r²SCAN with HSE06 band edges run on cubic Sr₆SnO₈ (Fm3̄m, cubic), interstitial tin (Snᵢ), in the growth limit that most favours this defect (remark: further charges may be stable) finished: formation energy with Fermi level at valence band top (charge +4) = -8.06 eV, formation energy with Fermi level at valence band top (charge +3) = -6.45 eV, formation energy with Fermi level at valence band top (charge +2) = -4.79 eV, formation energy with Fermi level at valence band top (charge 0) = 2.23 eV
r²SCAN with HSE06 band edges run on BaNb2O4 (Pbcm), F on O's site, site 4d at 0.49 0.85 0.25, in the growth that favours it most finished: formation energy with Fermi level at valence band top (charge -1) = 1.97 eV
r²SCAN with HSE06 band edges run on ilmenite-type CuVO₃ (R3̄, rhombohedral), hydrogen interstitial (Hᵢ), in the growth limit that most favours this defect finished: formation energy with Fermi level at valence band top (charge +1) = 0.09 eV, formation energy with Fermi level at valence band top (charge 0) = 1.04 eV, formation energy with Fermi level at valence band top (charge -1) = 2.49 eV
r²SCAN with HSE06 band edges run on orthorhombic RuAl₂ (Fddd, orthorhombic), boron substitutional on aluminum (B_Al), in the growth limit that most favours this defect finished: formation energy with Fermi level at valence band top (charge 0) = 1.43 eV
r²SCAN with HSE06 band edges run on cubic Pb₂SmAl₃O₈ (Pn3̄m, cubic), silicon substitutional on aluminum (Si_Al), in the growth limit that most favours this defect (remark: further charges may be stable; The perfect crystal gains by a distortion that a defect or a carrier set off in another calculation, so it is probably unstable at 0 K, and these numbers are for the undistorted form) finished: formation energy with Fermi level at valence band top (charge +1) = -2.76 eV, formation energy with Fermi level at valence band top (charge -1) = 5.21 eV
r²SCAN+rVV10 with HSE06 band edges run on rhombohedral ordered Sn₀.₅Ge₀.₅Te (R3m, rhombohedral), interstitial tellurium (Teᵢ), in the growth limit that most favours this defect (remark: further charges may be stable) finished: formation energy with Fermi level at valence band top (charge 0) = 1.43 eV, formation energy with Fermi level at valence band top (charge -1) = 1.44 eV, formation energy with Fermi level at valence band top (charge -2) = 1.47 eV
r²SCAN with HSE06 band edges run on monoclinic RuAsTe (P2₁/c, monoclinic), selenium substitutional on tellurium (Se_Te), in the growth limit that most favours this defect finished: formation energy with Fermi level at valence band top (charge 0) = 0.22 eV
r²SCAN with HSE06 band edges run on orthorhombic Ca₂Al₂O₅ (Ima2, orthorhombic), hydrogen interstitial (Hᵢ), in the growth limit that most favours this defect finished: formation energy with Fermi level at valence band top (charge +1) = -1.05 eV, formation energy with Fermi level at valence band top (charge -1) = 4.65 eV
r²SCAN+rVV10 with HSE06 band edges run on Sr6SeS5 (C2/m), Se on S's site, site 4g at 0 0.33 0, in the growth that favours it most finished: formation energy with Fermi level at valence band top (charge +1) = -0.02 eV, formation energy with Fermi level at valence band top (charge 0) = 0.03 eV
r²SCAN+rVV10 with HSE06 band edges run on hexagonal WMoSe₂S₂ (P6̄m2, hexagonal), niobium substitutional on tungsten (Nb_W), in the growth limit that most favours this defect finished: formation energy with Fermi level at valence band top (charge 0) = 0.04 eV, formation energy with Fermi level at valence band top (charge -1) = 0.12 eV
r²SCAN with HSE06 band edges run on tetragonal Ge₃O₄ (P4₂/mbc, tetragonal), fluorine substitutional on oxygen (F_O), Wyckoff position 8g (0.33, 0.83, 0.25), chemical potential limit giving the lowest defect formation energy finished: formation energy with Fermi level at valence band top (charge +1) = -0.63 eV, formation energy with Fermi level at valence band top (charge 0) = 1.66 eV, formation energy with Fermi level at valence band top (charge -1) = 3.34 eV
r²SCAN with HSE06 band edges run on orthorhombic MgCd₂S₃ (Imm2, orthorhombic), vanadium substitutional on magnesium, in the growth limit that most favours this defect finished: formation energy with Fermi level at valence band top (charge +3) = -1.20 eV, formation energy with Fermi level at valence band top (charge +2) = -1.22 eV, formation energy with Fermi level at valence band top (charge +1) = -0.92 eV, formation energy with Fermi level at valence band top (charge 0) = 1.19 eV, formation energy with Fermi level at valence band top (charge -1) = 4.81 eV
r²SCAN+rVV10 with HSE06 band edges run on orthorhombic Mg₂CdSeS₂ (Cmc2₁, orthorhombic), indium substitutional on cadmium (In_Cd), in the growth limit that most favours this defect (remark: further charges may be stable) finished: formation energy with Fermi level at valence band top (charge +1) = -1.90 eV, formation energy with Fermi level at valence band top (charge -1) = 4.12 eV
r²SCAN+rVV10 with HSE06 band edges run on stannite Ag₂CdGeSe₄, erbium substitutional on cadmium (Er_Cd), in the growth limit that most favours this defect finished: formation energy with Fermi level at valence band top (charge +1) = 0.61 eV, formation energy with Fermi level at valence band top (charge 0) = 1.48 eV, formation energy with Fermi level at valence band top (charge -1) = 3.00 eV
r²SCAN with HSE06 band edges run on cubic Pa₃Rh₃Sb₄ (I4̄3d, cubic), hydrogen interstitial (Hᵢ), in the growth limit that most favours this defect finished: formation energy with Fermi level at valence band top (charge +1) = 0.67 eV, formation energy with Fermi level at valence band top (charge 0) = 1.29 eV, formation energy with Fermi level at valence band top (charge -1) = 2.46 eV
r²SCAN+rVV10 with HSE06 band edges run on monoclinic LaInGeS₄ (P2₁, monoclinic), antisite lanthanum on the indium sublattice (La_In), in the growth limit that most favours this defect (remark: further charges may be stable) finished: formation energy with Fermi level at valence band top (charge +2) = -1.01 eV, formation energy with Fermi level at valence band top (charge 0) = 1.26 eV
r²SCAN with HSE06 band edges run on wurtzstannite Cu₂ZnSiSe₄, vacant copper site (Va_Cu), in the growth limit that most favours this defect finished: formation energy with Fermi level at valence band top (charge 0) = 0.71 eV, formation energy with Fermi level at valence band top (charge -1) = 0.79 eV
r²SCAN with HSE06 band edges run on La2GaN3 (C2/c), Ga on N's site, site 4e at 0 0.99 0.25, in equilibrium with the phases into which the crystal would decompose (remark: further charges may be stable) finished: formation energy with Fermi level at valence band top (charge +4) = -1.27 eV, formation energy with Fermi level at valence band top (charge +3) = 0.49 eV, formation energy with Fermi level at valence band top (charge +2) = 1.58 eV, formation energy with Fermi level at valence band top (charge +1) = 3.02 eV, formation energy with Fermi level at valence band top (charge 0) = 4.48 eV, formation energy with Fermi level at valence band top (charge -1) = 6.26 eV
r²SCAN+rVV10 with HSE06 band edges run on tetragonal SrAu₂S₂ (I4₁/amd, tetragonal), vacant strontium site (Va_Sr), in the growth limit that most favours this defect (remark: further charges may be stable) finished: formation energy with Fermi level at valence band top (charge 0) = 2.75 eV, formation energy with Fermi level at valence band top (charge -1) = 2.80 eV, formation energy with Fermi level at valence band top (charge -2) = 3.01 eV
r²SCAN+rVV10 with HSE06 band edges run on monoclinic Sr₂Si₂Se₅ (P2₁/c, monoclinic), vacant selenium site (Va_Se), 4e site at (0.09, 0.08, 0.94), most favorable growth conditions for the defect (remark: further charges may be stable) finished: formation energy with Fermi level at valence band top (charge +2) = 0.01 eV, formation energy with Fermi level at valence band top (charge +1) = 0.90 eV, formation energy with Fermi level at valence band top (charge 0) = 1.35 eV, formation energy with Fermi level at valence band top (charge -1) = 3.66 eV, formation energy with Fermi level at valence band top (charge -2) = 6.04 eV
r²SCAN with HSE06 band edges run on monoclinic Sr₄AlNbO₈ (P2₁/c, monoclinic), vacant oxygen site (Va_O), 4e site at (0.05, 0.71, 0.87), most favorable growth conditions for the defect (remark: further charges may be stable) finished: formation energy with Fermi level at valence band top (charge 0) = 1.68 eV
r²SCAN with HSE06 band edges run on rutile SnO2 (P42/mnm), Bi on Sn's site, in the growth that favours it most finished: formation energy with Fermi level at valence band top (charge +1) = -0.67 eV
r²SCAN+rVV10 with HSE06 band edges run on monoclinic YBiSe₃ (P2₁/m, monoclinic), zirconium substitutional on yttrium (Zr_Y), in the growth limit that most favours this defect finished: formation energy with Fermi level at valence band top (charge +1) = -0.83 eV, formation energy with Fermi level at valence band top (charge 0) = 0.94 eV
r²SCAN+rVV10 with HSE06 band edges run on Bi2Se3 (C2/m), interstitial Se, in the growth that favours it most (remark: further charges may be stable) finished: formation energy with Fermi level at valence band top (charge 0) = 1.27 eV, formation energy with Fermi level at valence band top (charge -1) = 2.36 eV, formation energy with Fermi level at valence band top (charge -2) = 2.51 eV
r²SCAN with HSE06 band edges run on orthorhombic Ba₂SiO₄ (Pnma, orthorhombic), nickel substitutional on silicon (Ni_Si), in the growth limit that most favours this defect finished: formation energy with Fermi level at valence band top (charge -4) = 18.54 eV
r²SCAN with HSE06 band edges run on wurtzite-stannite Cu₂MgSiS₄, fluorine substitutional on sulfur (F_S), Wyckoff 2a (0, 0.36, 0.89), at the chemical potential limit that most favors the defect finished: formation energy with Fermi level at valence band top (charge +1) = 0.82 eV, formation energy with Fermi level at valence band top (charge 0) = 3.00 eV, formation energy with Fermi level at valence band top (charge -1) = 4.25 eV
r²SCAN with HSE06 band edges run on monoclinic Ag₄CdSi₂S₇ (Cc, monoclinic), nitrogen substitutional on sulfur (N_S), Wyckoff 4a (0.24, 0.18, 0.85), at the chemical potential limit that most favors the defect (remark: further charges may be stable) finished: formation energy with Fermi level at valence band top (charge -1) = 2.61 eV
r²SCAN with HSE06 band edges run on rhombohedral Y₂(CN₂)₃ (R3̄c, rhombohedral), lanthanum substitutional on yttrium (La_Y), in equilibrium with the host's decomposition products finished: formation energy with Fermi level at valence band top (charge 0) = 0.40 eV, formation energy with Fermi level at valence band top (charge -1) = 5.31 eV, formation energy with Fermi level at valence band top (charge -2) = 9.65 eV
r²SCAN with HSE06 band edges run on YScO2(O2) (Cm), C on O's site, site 2a at 0.78 0 0.66, in equilibrium with the phases into which the crystal would decompose finished: formation energy with Fermi level at valence band top (charge +2) = 3.57 eV, formation energy with Fermi level at valence band top (charge +1) = 6.65 eV, formation energy with Fermi level at valence band top (charge 0) = 9.51 eV, formation energy with Fermi level at valence band top (charge -1) = 13.26 eV, formation energy with Fermi level at valence band top (charge -2) = 17.18 eV
r²SCAN with HSE06 band edges run on cubic Zn₄B₆O₁₃ (I4̄3m, cubic), germanium substitutional on boron (Ge_B), in the growth limit that most favours this defect finished: formation energy with Fermi level at valence band top (charge -1) = 8.16 eV
r²SCAN with HSE06 band edges run on α-quartz SiO₂ (P3₂21, trigonal), aluminum substitutional on silicon (Al_Si), in the growth limit that most favours this defect (remark: further charges may be stable) finished: formation energy with Fermi level at valence band top (charge 0) = 1.72 eV, formation energy with Fermi level at valence band top (charge -1) = 4.27 eV
r²SCAN with HSE06 band edges run on cuspidine-type Pr₄Ga₂O₉, hydrogen interstitial (Hᵢ), in the growth limit that most favours this defect finished: formation energy with Fermi level at valence band top (charge +1) = -2.40 eV, formation energy with Fermi level at valence band top (charge -1) = 4.82 eV